Computed values

crystal  symmetry  system  functional  result
Ca$_{2}$Ru$_{2}$B$_{2}$C  C2/m  -  r²SCAN  interband imaginary permittivity ε″ at 3 eV 10; interband imaginary permittivity ε″ at 5 eV 6.7
Na3CoF7  Cm  -  r2SCAN+U shifted to the HSE06 gap  photon energy at which the direct absorption coefficient reaches 10 μm⁻¹ 2.10 eV; theoretical maximum power conversion efficiency of a 0.5 μm thick solar cell from direct absorption 14.9 %
barium zinc gallium fluoride BaZnGaF$_{7}$  P2$_{1}$/c  aluminum atom occupying a zinc lattice site  r2SCAN with HSE06 band edges  zero-phonon line (ZPL) for hole capture at q = 0 6.03 eV; relaxation energy for hole capture in charge state 0 2.73 eV; mean phonon energy ħω for hole capture at q = 0 45 meV; lower limit on the Huang–Rhys factor for hole capture by a center of charge 0 60.9; classical nonradiative hole-trapping barrier (defect charge 0 before capture) 1.00 eV; photoluminescence peak energy for radiative recombination of a valence-band hole with the defect in charge state 0 3.30 eV
sodium yttrium chromium oxide NaYCr$_{2}$O$_{8}$  I$\bar{4}$m2  -  r²SCAN  in-plane electron effective mass m*$_{ab}$ 1.3 m_e; conduction-band effective mass along c 1.2 m_e